Crystal  Functional  Remark  Kubo–Greenwood electrical resistivity at room temperature [μΩ·cm]
amorphous W62B38  r2SCAN  a learned potential made the glass  172
amorphous Ni7W3  r2SCAN  a learned potential made the glass; some cells are partly ordered  139
amorphous tantalum-boron-nitrogen (50 at.% Ta, 22 at.% B and 28 at.% N)  r2SCAN  a learned potential made the glass  271